When NbPd in Pmma is calculated with MACE-MPA-0 (machine-learned potential), the volume of the conventional unit cell is 65.24 Å³ and the number of formula units Z is 2. When As2Se3 in #166 is calculated with LDA, the unit cell volume (hexagonal axes, Z = 3) is 324.9 Å³. When CoNi3Si4 in #146 is calculated with SevenNet-0 (machine-learned potential), the volume of the conventional unit cell (hexagonal axes) is 271.2 Å³ and the number of atoms in the cell is 24. When LiNbN2 in #62 is calculated with r2SCAN, the volume of the conventional unit cell is 188.8 Å³ and the number of formula units Z is 4. We ran PBEsol on PtZn2Cu4 in R3m and found that its cell volume V (hexagonal axes, 21 atoms) is 267.0 Å³. We ran r²SCAN+rVV10 on Cs3BS3 in #14 and found that its cell volume (28 atoms) is 908.3 Å³. When TiNiZn2 in #123 is calculated with PBEsol, the volume of the unit cell (Z = 1) is 52.74 Å³. When Y2MoO5 in #62 is calculated with r²SCAN+U, the unit-cell volume (32 atoms) is 363.8 Å³ and the volume per atom is 11.37 Å³. We ran PBEsol on TiCo2P2 in #139 and found that its volume of the unit cell is 117.4 Å³ and its number of atoms in the cell is 10. We ran r²SCAN+D3(BJ) on CSe2 in #136 and found that its cell volume V is 184.1 Å³ and its number of formula units Z is 2. When GaInPSb in #160 is calculated with LAK, the conventional cell volume (hexagonal axes) is 343.8 Å³ and the number of formula units Z is 3. When V64Al31GeC32 in #187 is calculated with r2SCAN, the conventional cell volume is 1512 Å³ and the number of formula units Z is 1. When InGaScAlO6 in #8 is calculated with MACE-MPA-0+D3(BJ) (machine-learned potential), the unit-cell volume is 236.4 Å³ and the number of atoms in the cell is 20. We ran PET-OMat-S (machine-learned potential) on Si2CN4 in #41 and found that its unit cell volume is 379.5 Å³, its number of atoms in the cell is 28 and its volume per atom is 13.55 Å³. When YAu in #63 is calculated with PET-OMat-S (machine-learned potential), the unit-cell volume is 192.3 Å³ and the number of atoms in the cell is 8. We ran PBEsol on Ti5Nb5Ge6 in #38 and found that its unit cell volume is 525.3 Å³ and its number of formula units Z is 2. We ran r²SCAN+rVV10 on MgInBr3 in #160 and found that its unit cell volume (hexagonal axes) is 438.8 Å³ and its number of formula units Z is 3. We ran MACE-MPA-0 (machine-learned potential) on Ba3CaSn2O8 in #164 and found that its volume of the conventional unit cell (14 atoms) is 257.6 Å³. We ran HSE06 on LaYIn2O6 in #31 and found that its unit cell volume is 268.8 Å³ and its number of atoms in the cell is 20. When ordered Zr0.75Ti0.25O2 in #25 is calculated with PBE+U, the unit cell volume is 135.5 Å³ and the number of atoms in the cell is 12. We ran rev-vdW-DF2 on In2Al4N5Sb in #156 and found that its unit cell volume is 174.0 Å³ and its number of atoms in the cell is 12. We ran vdW-DF-cx on Sn2PbCdS4 in #65 and found that its unit cell volume is 379.2 Å³, its number of formula units Z is 2 and its volume per atom is 23.70 Å³. We ran SevenNet-l3i5 (machine-learned potential) on Ge3Sn3Si2 in #8 and found that its volume of the conventional unit cell is 427.3 Å³ and its number of formula units Z is 2. When TaMo3 in Cmmm is calculated with PBEsol, the volume of the conventional unit cell (Z = 2) is 126.9 Å³.